r2SCAN+rVV10 gives rhombohedral Al19O24 (aluminum oxide) [R-3] an atomic volume of 9.1 A^3/atom. DFT-r2SCAN gives rhombohedral O1 P1 Zr3 [R3] (R3-ordered, unlike-pair fraction 62%) an E_f of -1.62 eV per atom. DFT-r2SCAN gives monoclinic Cu8Al2Si (copper aluminum silicide) [C2/m] a ρλ figure of merit along the worst transport axis of 10.7 ×10⁻¹⁶ Ω m². DFT-r2SCAN gives rhombohedral intermetallic Ti3Rh4In [R-3m] an average Bader volume of Ti of 9.4 Å^3, an average Bader volume of Rh of 19.4 Å^3 and an average Bader volume of In of 17.2 Å^3.